Computed values

Compound	Symmetry	Functional	Spin-only saturation magnetization μ₀M_s [T]
NbCoNiRh	Pmmm	r2SCAN + SOC	0.19
Fe5V3	Cmmm, no. 65	r2SCAN + SOC	0.82
AlFe8Zr3	R3m, no. 160	r2SCAN + SOC	1.01
Na3V(BO3)(PO4)	P21/m	r2SCAN + SOC	0.15
MnTi4Sb2	I4/mcm, no. 140	r2SCAN + SOC	0.08
Fe2RhPd3	Cmmm	r2SCAN + SOC	1.20
NiCr3As4	P2/m, no. 10	r2SCAN + SOC	0.40